Computed values

compound  system  method  remark  result
ErAs(001)//GaAs(001) interface (As-terminated), Mg_Ga substitutional  sheet concentration of 1.56×10¹⁴ atoms/cm²  HSE06 hybrid DFT  an idealized interface; the same calculation in r2SCAN failed its lab check on Si and Ge  energy at the Ga site in bulk GaAs relative to the main interface site 0.29 eV; energy difference ΔE when replacing Ga in the fourth GaAs atomic layer, measured from the main interface site 0.00 eV; energy at the Ga site in the second atomic layer of GaAs relative to the main interface site 0.07 eV
P in place of Si at the interface of β-Si3N4 on Si(111)  1.95×10¹⁴ per cm²  HSE06 hybrid DFT  another sort of site lies lower; a nearly equal site gives another shift; energies inside the insulator are largely the cost of charging the slab; an idealized interface; this method failed its lab check  relative energy E_rel on an interior Si lattice site (main interface site taken as zero) 0.25 eV; energy at the substitutional site in the third Si atomic layer relative to the main interface site 0.00 eV; substitutional site energy on the N site at the interface, relative to the main interface site -0.53 eV
interstitial bromine at the interface of germanium grown on (001)-oriented Si0.25Ge0.75  sheet concentration of 1.59×10¹⁴ atoms/cm²  HSE06 hybrid DFT  the alloy is an ordered stand-in  energy of an interstitial in Si0.25Ge0.75 away from the interface, relative to the main interface site 0.14 eV; energy of an interstitial at the interface relative to the main interface site 0.00 eV; E_rel of an interstitial in bulk Ge vs. the main interface site 1.72 eV
C54-TiSi2(010)//Si(001) interface, Ge on Si site  sheet concentration of 1.35×10¹⁴ atoms/cm²  r2SCAN meta-GGA  the contact is strongly strained; an idealized interface; this method failed its lab check  relative energy E_rel on an interior Si lattice site (main interface site taken as zero) 0.11 eV; energy at the substitutional site in the seventh Si atomic layer relative to the main interface site 0.10 eV; energy at the substitutional site in the third Si atomic layer relative to the main interface site 0.10 eV; relative energy (Si site in the 2nd Si atomic layer vs. main interface site) 0.00 eV; ΔE vs. main interface site (Si site, atomic layer 1 of Si) 0.13 eV; relative energy of a dopant substituting for Si in bulk C54 TiSi2 (main interface site = 0) 0.28 eV
interfacial P-site Se in the In0.5Al0.5P/In0.5Ga0.5P(001) heterostructure  sheet concentration of 1.55×10¹⁴ atoms/cm²  HSE06 hybrid DFT  -  energy at the P site in bulk In0.5Ga0.5P relative to the main interface site -0.03 eV; energy relative to the main interface site (P site, third atomic layer of In0.5Ga0.5P) 0.00 eV; site energy w.r.t. the main interface site (substituting for P, 1st In0.5Ga0.5P atomic layer) 0.01 eV; energy at the P site in bulk In0.5Al0.5P relative to the main interface site 0.02 eV
Ga substituting for Si at the NiSi(010)/Si(001) interface  sheet concentration of 1.69×10¹⁴ atoms/cm²  r2SCAN meta-GGA  an idealized interface; this method failed its lab check  relative energy E_rel on an interior Si lattice site (main interface site taken as zero) 0.94 eV; energy at the substitutional site in the seventh Si atomic layer relative to the main interface site 0.91 eV; energy at the substitutional site in the third Si atomic layer relative to the main interface site 0.59 eV; ΔE vs. main interface site (Si site, atomic layer 1 of Si) 0.10 eV; energy at the Si site in the second atomic layer of NiSi relative to the main interface site 0.00 eV; energy relative to the main interface site (Si site, third atomic layer of NiSi) 0.10 eV
Te in place of Si at the interface of NiSi2(110) on Si(110)  1.59×10¹⁴ per cm²  r2SCAN meta-GGA  an idealized interface; this method failed its lab check  energy at the Si site in bulk NiSi2 relative to the main interface site 1.68 eV
Mo(110)/4H-SiC(0001) interface with Ge on the Si site  sheet concentration of 1.22×10¹⁴ atoms/cm²  r2SCAN meta-GGA  an idealized interface; this method failed its lab check on Si and Ge  energy cost of moving the impurity from the main interface site to an Si site deep inside the 4H polytype of SiC 0.41 eV; energy difference between the impurity on an Si site in the fifth atomic layer of 4H-SiC and at the main interface site, E_layer 5 − E_interface 0.38 eV; energy relative to the main interface site for a dopant substituting for Si in the 3rd atomic layer of 4H-SiC 0.31 eV; Si-substitutional impurity energy in the first 4H-SiC atomic layer at the interface, with the main interface site as zero 0.00 eV
Ga in place of Si at the interface of SiO2 on Si(001), abrupt model  1.69×10¹⁴ per cm²  r2SCAN meta-GGA  a nearly equal site gives another shift; energies inside the insulator are largely the cost of charging the slab; an idealized interface; this method failed its lab check  energy of an interstitial in SiO2 away from the interface, relative to the main interface site 1.99 eV
Cu_i at the Ge/Si(111) heterointerface  sheet concentration of 1.95×10¹⁴ atoms/cm²  r2SCAN meta-GGA  another sort of site lies lower  E_rel of an interstitial in bulk Si vs. the main interface site -0.01 eV; energy of an interstitial at the interface relative to the main interface site 0.00 eV; ΔE vs. main interface site (Ge site, atomic layer 1 of Ge) -0.34 eV; relative energy (Ge site in the 2nd Ge atomic layer vs. main interface site) -0.47 eV; E_rel of an interstitial in bulk Ge vs. the main interface site 0.59 eV; relative energy E_rel on an interior Ge lattice site (main interface site taken as zero) -0.60 eV
Ge in place of Si at the interface of TiN(001) on Si(001)  1.35×10¹⁴ per cm²  HSE06 hybrid DFT  an idealized interface; the same calculation in r2SCAN failed its lab check  relative energy E_rel on an interior Si lattice site (main interface site taken as zero) 0.15 eV; energy at the substitutional site in the third Si atomic layer relative to the main interface site 0.08 eV; ΔE vs. main interface site (Si site, atomic layer 1 of Si) 0.00 eV